Calculated properties

monoclinic S₂Se₃ (Cc) | vdW-DF-cx | conduction-band effective mass: 0.72 m_e
rutile F₂Fe (P4₂/mnm) | r²SCAN+U | conduction-band effective mass: 0.53 m_e
monoclinic Bi₂CaO₅ (P2₁/c) | r²SCAN | conduction-band effective mass: 2.50 m_e
rhombohedral S₃Y₂ (R3̄c) | r²SCAN+rVV10 | conduction-band effective mass: 1.00 m_e
Ca3CdF4Cl4 (Pm) | HSE06+D3(BJ) | conduction-band effective mass: 0.61 m_e
tetragonal LiPoTl (P4/nmm) | r²SCAN+rVV10 | conduction-band effective mass: 0.24 m_e
monoclinic Ga₂Se₅ (C2/m) | r²SCAN+rVV10 | conduction-band effective mass: 0.25 m_e
Ca2FeAsO6 (P4mm) | r²SCAN+U | conduction-band effective mass: 6.50 m_e